Simulation summary

Calculations on a-Mg0.46Si0.29Al0.14Ta0.11Ox with r2SCAN (remark: a learned potential made the glass) yield a ΔE_form of -2.953 eV atom⁻¹.
With r²SCAN+D3, we obtain for a-Ge–Si–Te–Se (35 at.% Ge, 16 at.% Si, 14.7 at.% Te and 34.3 at.% Se) (remark: a learned potential made the glass) a ΔE_form of -0.088 eV atom⁻¹.
With r2SCAN, we obtain for a-Si0.54Al0.46Ox (remark: a learned potential made the glass) a ΔE_form of -2.971 eV atom⁻¹.
With r²SCAN+D3, we obtain for a-Ge–Sb–Se–S (12 at.% Ge, 11 at.% Sb, 51.6 at.% Se and 25.4 at.% S) (remark: a learned potential made the glass) a ΔE_form of -0.097 eV atom⁻¹.
Calculations on a-Si0.59Al0.36Ti0.05Ox with r2SCAN (remark: a learned potential made the glass) yield a ΔE_form of -2.970 eV atom⁻¹.
With r2SCAN, we obtain for amorphous Si88Sc12 oxide (remark: a learned potential made the glass) a ΔE_form of -2.994 eV atom⁻¹.
Calculations on amorphous Ge28Si20Te52 with r²SCAN+D3 (remark: a learned potential made the glass) yield a ΔE_form of 0.058 eV atom⁻¹.